Crystal & Space group & System & Functional & Remark & Result \\
\hline
Gd5Si3 on Si(001), with segregated As & - & - & r²SCAN & - & interfacial energy σ -0.21 J/m^2 \\
AgO$_8$RbRe$_2$ & C2/m & - & r²SCAN & - & average volume per atom 17.1 Å³/atom \\
Ca6Pd2SbAu3 & Immm & - & r²SCAN & - & average volume per atom 23.8 Å³/atom \\
AgAlO2 & Pna21 & - & r²SCAN & - & c$_v$ at 298 K 0.446 J/g·K \\
Pt$_2$VZn & I4/mmm & - & r²SCAN & - & ΔH$_f$ -0.61 eV per atom \\
niobium monoxide(100) & Pm$\bar{3}$m & Nb$_2$O-terminated, with NbO$_2$ beneath & r²SCAN & - & E$_{vac}$ − E$_F$ 3.22 eV \\
CoNiSb$_4$V$_2$ & P$\bar{3}$m1 & - & PBEsol+DMFT & - & max. long-lived d moment (PM state) 0.700 μ_B; instantaneous d-shell moment (maximum over sites) 2.119 μ_B; m*/m$_{band}$ 1.536 \\
CuSe$_2$Y & P1 & - & r²SCAN & - & ΔH$_f$ -1.35 eV per atom \\
K3NaNp2S6 & C2/m & - & r2SCAN+rVV10 shifted to the HSE06 gap & - & calculated onset energy in excess of the band gap E$_g$ 0.01 eV; photon energy hν at the 10 per micron onset of direct absorption 2.69 eV; direct optical absorption coefficient α at λ = 589 nm 0.00 per μm; ideal solar cell efficiency for a 0.5 μm thick absorber with direct absorption only 10.2 % \\
Ba2MgAl2Sb4 & C2/m & - & r2SCAN+rVV10 & - & bulk modulus 39 GPa \\
Ge$_7$Si$_3$ & R3m & - & GFN1-xTB (tight binding) & without LO-TO splitting & top zone-centre optical mode 376 cm^-1 \\
Zn$_x$Cd$_{1-x}$S (x = 0.3125)/Hg$_{0.25}$Zn$_{0.75}$S$_{0.8125}$Se$_{0.1875}$ heterostructure, strained to GaAs (001) & - & - & HSE06 with spin–orbit coupling & - & conduction band offset E$_c$(second layer) − E$_c$(first layer) 0.038 eV; valence band offset E$_v$(first layer) − E$_v$(second layer) -0.368 eV; calculated band gap of the first layer 2.353 eV; calculated band gap of the second layer 2.022 eV \\